Within r2SCAN+rVV10 with HSE06 band edges, Fm-3m PbTe(110) on I-42d ZnGeP2(110) is found to have a valence offset (film less substrate) of 0.126 eV and a conduction offset (film less substrate) of -1.36 eV.
Within r²SCAN, tetragonal RbNaTa2O6 (P4/mmm) is found to have a mean Bader basin volume (Rb) of 18.7 Å³, a mean Bader basin volume (Na) of 8.8 Å³, a mean Bader basin volume (Ta) of 9.0 Å³ and a mean Bader basin volume (O) of 13.6 Å³.